DFT (PBEsol) run on orthorhombic B4Al2N3P3 (C222) finished: calculated band gap = 0.0 eV
r²SCAN+rVV10 run on orthorhombic RbPb2LaCl8 (Pmmm) finished: calculated band gap = 3.8 eV
r2SCAN meta-GGA run on cubic CoSn2 (Fm-3m) finished: calculated band gap = 0.0 eV
r2SCAN meta-GGA run on Mg2HfRh4Ga (P4/mmm) finished: calculated band gap = 0.0 eV
TPSS run on tetragonal In2Al2AsSb3 (P-4m2) finished: calculated band gap = 0.2 eV
r2SCAN meta-GGA run on orthorhombic Mg3Y6Cu2Ni (Cmmm), (010) in-plane biaxial strain of +0.5% finished: calculated band gap = 0.0 eV
HSE06 hybrid DFT run on monoclinic RbBePuSe3 (P21/m) finished: calculated band gap = 2.1 eV
Hartree-Fock run on tetragonal VF5 (P4/n) finished: calculated band gap = 15.6 eV
HSE06 hybrid DFT run on YP0.25Cr0.75O4 (I4122), configurationally random alloy finished: calculated band gap = 2.1 eV
r2SCAN meta-GGA run on rhombohedral GeSi7 (R-3m), +2.4% biaxial strain parallel to (0001), zero out-of-plane strain finished: calculated band gap = 0.0 eV
r2SCAN meta-GGA run on orthorhombic Ta2Al3Pb (Fmmm) finished: calculated band gap = 0.0 eV
r²SCAN+U run on monoclinic MgFeGa4O8 (Cm) finished: calculated band gap = 0.5 eV
HSE06 hybrid DFT run on triclinic C11H9CeN2O7 (P-1) finished: calculated band gap = 3.2 eV
HSE12 run on hexagonal Li2IrSi3 (P63/mmc), (10-10) facet, 4.3 Å thick film finished: calculated band gap = 0.0 eV [experiment: bulk Li2IrSi3 (phase not stated): band gap 0 eV (a metal, no gap)]
HSE06 hybrid DFT run on triclinic HgUBr6 (P-1) finished: calculated band gap = 2.8 eV
HSE06+D3(BJ) run on triclinic Sn2PdTeS4Se (P1) finished: calculated band gap = 1.1 eV
DD-r²SCANH with spin-orbit coupling run on tetragonal OsAl3 (P42/mnm) finished: calculated band gap = 0.8 eV
r²SCAN0 run on monoclinic AsS2 (C2) finished: calculated band gap = 3.5 eV
MS0 run on orthorhombic K4AuH3 (Fmmm) finished: calculated band gap = 2.5 eV
B1WC run on tetragonal Bi2O2Se (I4/mmm), (110) in-plane biaxial strain of +3% finished: calculated band gap = 1.2 eV
optPBE-vdW run on B2Sc3N5 (R3m) finished: calculated band gap = 2.2 eV
G0W0 with spin-orbit coupling run on triclinic Ca7Bi2S10 (P-1) finished: calculated band gap = 2.5 eV
B1WC run on Cs2Al2P2S (C2/m) finished: calculated band gap = 2.7 eV
HSE06 hybrid DFT run on orthorhombic CaPdCu2Si (Imm2) finished: calculated band gap = 0.0 eV